Formula  Space group  Functional  Result
InSn3Se4  P4/mmm  PET-OMat-S (machine-learned potential)  unit-cell volume 219.3 Å³; number of atoms in the cell 8
Ni2GeSi  P21/m  DFT (PBEsol)  conventional cell volume 99.60 Å³; number of formula units Z 2
LuAuH2F2  R3m  PET-MAD-S 1.6+D3(BJ) (machine-learned potential)  volume of the conventional unit cell (hexagonal axes, 18 atoms) 260.3 Å³
A15 Nb3Ga  -  DFT (PBEsol)  volume of the unit cell (8 atoms) 134.1 Å³
Fe3Al4Si  C2/c  r2SCAN meta-GGA  volume of the conventional unit cell 414.7 Å³; number of formula units Z 4
TiW  P21/m  HSE06 hybrid DFT  conventional cell volume (Z = 2) 64.30 Å³; volume per atom 16.08 Å³
Au  Fm-3m  DFT (PBE)  volume of the conventional unit cell (4 atoms) 71.66 Å³
FeCo4Ni4  I4/mmm  r2SCAN meta-GGA  unit cell volume 193.5 Å³; number of formula units Z 2
MnTeO2F4  P-1  r2SCAN+U  unit cell volume (Z = 1) 110.6 Å³; volume per atom 13.83 Å³
Cu3VTe3Se  R3m  r2SCAN meta-GGA  unit-cell volume (hexagonal axes, Z = 3) 594.0 Å³
PbSnSe3  R3m  rev-vdW-DF2  volume of the unit cell (hexagonal axes) 408.7 Å³; number of formula units Z 3
MgZrPd  P-62m  DFT (PBEsol)  unit cell volume 166.7 Å³; number of atoms in the cell 9
CuGaN2Se6  P-31c  r2SCAN+D3(BJ)  unit cell volume 373.0 Å³; number of atoms in the cell 20
Li2ZnSiS2Te2  C2  HSE06 hybrid DFT  unit cell volume 374.7 Å³; number of atoms in the cell 16
Sr2N  R-3m  DFT (PBEsol)  cell volume (hexagonal axes) 260.2 Å³; number of atoms in the cell 9
CdZn4S2Te3  R3m  DFT (PBEsol)  unit cell volume (hexagonal axes) 763.6 Å³; number of formula units Z 3